1. orthorhombic CsHgSbSe3 [Cmc21]: r2SCAN+rVV10 volume 31.7 Å³/atom
2. hexagonal LiSc2CoSi2 [P-62m]: DFT (r2SCAN) volume 16.0 Å³/atom
3. cubic AuGeAs [P213]: r2SCAN+rVV10 volume 19.4 Å³/atom
4. LiCdIn [Pmma]: DFT (r2SCAN) volume 20.7 Å³/atom